Sn2GaNi4Sb (I4/mmm, #139) by PBEsol => cell volume V 265.7 Å³, number of formula units Z 2
Au3EuRb (Imm2, #44) by r2SCAN => cell volume V (Z = 2) 268.9 Å³
rock-salt silicon carbide (Fm-3m, #225) by PBEsol+D3 => unit cell volume (Z = 4) 65.58 Å³
RbBa2P5O15 (Pc) by r²SCAN+rVV10 => volume of the conventional unit cell (Z = 2) 680.3 Å³
alpha-cesium lead tribromide by PET-OMat-S (machine-learned potential) => conventional cell volume (5 atoms) 216.6 Å³, volume per atom 43.33 Å³
V2CAs MAX phase by r²SCAN+D4 => volume of the unit cell (Z = 2) 93.44 Å³
VNi3P3 (Pnma) by r²SCAN+rVV10 => volume of the unit cell (28 atoms) 342.2 Å³
CdCuAgSiSe4 (I-4, #82) by HSE06 => unit cell volume 387.8 Å³, number of formula units Z 2
InAl3As4 (Amm2) by WC => volume of the conventional unit cell 386.2 Å³, number of atoms in the cell 16, volume per atom 24.14 Å³
Hg3MgS2Se2 (R3m, #160) by PBEsol => cell volume V (hexagonal axes) 635.5 Å³, number of formula units Z 3
Ni7MnAs2 (I4/mmm, #139) by r2SCAN => unit cell volume 248.2 Å³, number of formula units Z 2
TaHfC2 (P4/mmm, #123) by PET-OMAD-S (machine-learned potential) => cell volume (4 atoms) 46.00 Å³, volume per atom 11.50 Å³
InGdBa2Te5 (Cmc21, #36) by PBE0 => volume of the unit cell (Z = 4) 1338 Å³
NpIn2HgI6 (R3, #146) by r²SCAN+U => volume of the conventional unit cell (hexagonal axes, 30 atoms) 1468 Å³
PbCaTe2 (P4/mmm, #123) by HSE06 => unit cell volume 134.7 Å³, number of formula units Z 1, volume per atom 33.66 Å³
Fe3Si (Fm-3m) by B3LYP => volume of the conventional unit cell (Z = 4) 199.5 Å³, volume per atom 12.47 Å³